Calculated properties

r²SCAN+rVV10 predicts that Co6Sn5Al in Cmmm (no spin) (remark: doubtful: it includes the strain energy of another functional's geometry) has a total energy with respect to the ferromagnetically initialised solution of 214.8 meV per Co atom.

r²SCAN+rVV10 gives In4Sb3Se(101) surface in I-42m (half a layer of Se termination above In) a tensile surface stress τ averaged over in-plane directions of 1.3 N/m.

r²SCAN+rVV10 and r²SCAN gives Mg2TeS in I-42d a dominant Raman mode frequency of 278 1/cm, a percent of the area under the Raman spectrum due to the strongest band of 67, a differential Raman cross section per unit volume of the strongest line of 240 ×10⁻⁹ per cm per sr, a differential Raman cross section per unit volume summed over all lines of 360 ×10⁻⁹ per cm per sr and a mean optical dielectric constant of 4.52.

r²SCAN+rVV10 gives La4SiAsS2 in P2/m a nearest-neighbour La–Si distance of 3.01 Å, a nearest-neighbour La–S distance of 3.02 Å and a nearest-neighbour La–As distance of 3.03 Å.

HSE predicts that La3YO8 in Cm (remark: without LO-TO splitting) has a maximum zone-center phonon frequency (no LO-TO splitting) of 965 1/cm.

r²SCAN predicts that Hf6TiN8 in P-1 has a ΔEf of -1.9 eV atom⁻¹.

r²SCAN with HSE06 band edges predicts that In vacancy in InGaN2 in Pmc21 has a no. of unpaired e⁻ (charge +3) of 0.00, a no. of unpaired e⁻ (charge +1) of 0.00, a no. of unpaired e⁻ (charge 0) of 3, a no. of unpaired e⁻ (charge -1) of 2 and a no. of unpaired e⁻ (charge -2) of 1.

r²SCAN gives Pd8Cu2In in C2/m a mean atoms-in-molecules (AIM) basin volume for Pd of 15.6 Å³, a mean atoms-in-molecules (AIM) basin volume for Cu of 11.4 Å³ and a mean atoms-in-molecules (AIM) basin volume for In of 14.1 Å³.

r²SCAN+U gives K2MnW3O12 in R-3m a μ_Mn of 2.52 μB.

BLYP gives eulytite-type Bi4Ge3O12 a ΔEf of -1.5 eV atom⁻¹.

r²SCAN+rVV10 predicts that Fm-3m TiN(100) on Pm-3m BaZrO3(100) has a d_min (film–substrate) of 2.16 Å and a dipole-induced potential shift at the interface of 0.604 eV.

r²SCAN+rVV10 gives Rb2MoS4 in Pnma a density of 3.18 g/cc, a decomposition energy ΔEd (compound minus competing phases) of -55 meV/atom and an atomization energy per atom of 3.99 eV atom⁻¹.